Simulation summary

Compound  Symmetry  Theory  Result
Ba1 La1 Sb3 Te1 Th2  P4/mmm, tetragonal  r2SCAN  unit cell volume (8 atoms) 280.6 Å³; volume per atom 35.08 Å³
Hf1 O8 Ti1 Zr2  Cmm2, orthorhombic  PBEsol  cell volume V 288.5 Å³; number of formula units Z 2
CuTaS3  Pnma  PBEsol  cell volume (Z = 4) 381.5 Å³
zinc-blende CdS  F-43m  Stillinger-Weber (force field)  unit cell volume (Z = 4) 198.7 Å³
ordered LaI₁.₅Cl₁.₅  Cm, monoclinic  r2SCAN+rVV10  unit-cell volume 504.0 Å³; number of atoms in the cell 16
Co3 Fe1 Sn8  P422, tetragonal  PET-OMat-S (machine-learned potential)  conventional cell volume 224.9 Å³; number of atoms in the cell 12; volume per atom 18.74 Å³
Hg1 Pb4 Se5  I4/mmm, tetragonal  PBEsol  unit cell volume (Z = 2) 548.6 Å³; volume per atom 27.43 Å³
Ir1 Pt4 Sc5  P4/mmm, tetragonal  PBEsol  unit cell volume 170.9 Å³; number of atoms in the cell 10
Ac1 Al3  Cmcm, orthorhombic  r2SCAN  volume of the unit cell 387.2 Å³; number of formula units Z 4
Au2 Pd2 Zn1  I4/mmm, tetragonal  BEEF-vdW  cell volume 165.2 Å³; number of atoms in the cell 10; volume per atom 16.52 Å³
Bi1 Sc3 Te2  I4/mmm, tetragonal  r2SCAN+D3(BJ)-ATM  unit-cell volume 307.7 Å³; number of atoms in the cell 12
Al3 Hg1 Sc6 Zn2  Cmmm, orthorhombic  r2SCAN  unit cell volume 465.9 Å³; number of formula units Z 2
face-centered cubic elemental ruthenium  -  PBE  unit-cell volume (4 atoms) 55.23 Å³
Co3 Fe1 Ni2  P2/m, monoclinic  PET-OMat-S (machine-learned potential)  cell volume (Z = 1) 65.87 Å³
Pd1 Tl1 Y1  P-62m, hexagonal  r2SCAN  volume of the unit cell 200.1 Å³; number of atoms in the cell 9; volume per atom 22.24 Å³
Ba8Pt3P  R-3m  r2SCAN+rVV10  unit cell volume (hexagonal axes) 1649 Å³; number of atoms in the cell 36; volume per atom 45.80 Å³
Ac2 Ni1 O4  I4/mmm, tetragonal  r2SCAN+U  volume of the conventional unit cell (14 atoms) 204.3 Å³
Au2 Ca2 Ga1  C2/m, monoclinic  r2SCAN  conventional cell volume 465.2 Å³; number of formula units Z 4; volume per atom 23.26 Å³
EuPtSn2Si  I4mm  PBEsol  conventional cell volume 223.2 Å³; number of atoms in the cell 10; volume per atom 22.32 Å³
Cd4 O1 Te3  P3m1, trigonal  SevenNet-0 (machine-learned potential)  cell volume 247.2 Å³; number of formula units Z 1
Cd8 S1 Se7  P3m1, trigonal  Stillinger-Weber (force field)  unit-cell volume 437.0 Å³; number of formula units Z 1
CuMg3O4  I4/mcm  r2SCAN  unit cell volume 298.6 Å³; number of formula units Z 4; volume per atom 9.330 Å³
Ac1 Na1 Po2  R-3m, rhombohedral  PBEsol  cell volume (hexagonal axes) 454.0 Å³; number of atoms in the cell 12; volume per atom 37.83 Å³
Bi2 Ni1 Pd1 Sr1  P2₁/m, monoclinic  r2SCAN  volume of the conventional unit cell (10 atoms) 238.7 Å³